DFT results

Within r2SCAN+rVV10, Ni1 Se5 Y2 Zn1 (P-4m2, tetragonal) is found to have a net magnetic moment of 0.00 μB per formula unit.
Within PBE+U, Mn4 O13 Sn4 (F-43m, cubic) (remark: another spin order may be lower) is found to have a net magnetic moment of 10.00 μB per formula unit.
Within r²SCAN, Au2 O1 (Pn-3m, cubic) is found to have a net magnetic moment of 0.00 μB per formula unit.
Cl6 Cs1 I1 Mn1 (C2, monoclinic) was studied in r2SCAN+U+rVV10, where its net magnetic moment equals 3.00 μB per formula unit.